DFT results

Task: estimate the r²SCAN+rVV10 result for V(110) on Y2O3(110) (bixbyite structure) (remark: this method failed a lab check: a work of adhesion's change between two substrates).
Answer: ideal work of separation 1.72 J m-2, effective work of adhesion min(W_sep, 2γ_metal) 1.72 J m-2 and contact angle (CA) 114 degrees

Task: estimate the SevenNet-0 (machine-learned potential) result for hexagonal Ti₄Ga₃ (P6/mmm, #191).
Answer: minimum optical phonon frequency ω_min at the Γ point (imaginary modes negative) 85.94 1/cm

Task: estimate the r2SCAN result for Pd2GaSb (P21/c).
Answer: volume 17.9 Å3/atom

Q: What does r²SCAN+rVV10 give for triclinic C₁₄H₄N₄F₆ (P1̄, #2)?
A: The convex hull distance ΔE_hull is 226 meV per atom, the cohesive energy E_c is 5.52 eV per atom and the volumetric mass density is 1.93 g/cm³.

Task: estimate the r2SCAN result for the (001) surface of tetragonal Ru₂Sn₃ (P4̄c2, #116) (terminated by Ru over 2 Sn).
Answer: electron work function 4.09 eV

Q: What does r2SCAN give for tetragonal YNb₂Pd₉ (I4/mmm, #139)?
A: The shortest Nb–Pd distance is 2.72 Å, the smallest palladium–palladium separation d_min is 2.76 Å and the shortest Y–Pd distance is 2.81 Å.

Q: What does HSE12s give for a thin (100)-oriented layer of MgRh₂Zn₂ (~14 Å thick, indexed on the ordered crystal's axes, outermost Zn replaced by In)?
A: The DOS near E_F (about ±0.2 eV) is 0.282 states/eV per atom.

Task: estimate the HSE06 result for C_O-Ga_Zr in monoclinic zirconium(IV) oxide (P2₁/c, #14) (remark: the host may rearrange around C_O–Ga_Zr(+5); C_O–Ga_Zr(+5) may not be converged; C_O(+6) may not be converged; the host may rearrange around Ga_Zr(+2)).
Answer: binding energy of the complex (positive means attraction) for Fermi level at the host's own trapped hole's level 1.53 eV

Task: estimate the BEEF-vdW result for monoclinic Pb₉Te₂Se (C2/m, #12).
Answer: volume 34.8 Å3/atom

Q: What does r²SCAN+rVV10 give for monoclinic VTeS (C2/m, #12)?
A: The theoretical band gap E_g is 0.00 eV.

Task: estimate the r²SCAN with the coupling to phonons result for Ti₂ZnC MAX phase.
Answer: Sommerfeld coefficient γ (r2SCAN, SOC-corrected where applicable) 6.67 mJ/(mol K²)

Task: estimate the r2SCAN result for tetragonal Mg₂PdPt (I4/mmm, #139).
Answer: 4d-projected local density of states at the Fermi level per eV per palladium atom 0.12 and 5d-projected local density of states at the Fermi level per eV per platinum atom 0.10